First-principles data

Within r2SCAN, the Sc2Ta2C3 (0001) surface (R-3m) (remark: on (0001), with the saddle 0.63 eV below the gas) is found to have a barrier to splitting gaseous NH3 in r2SCAN of 0.00 eV.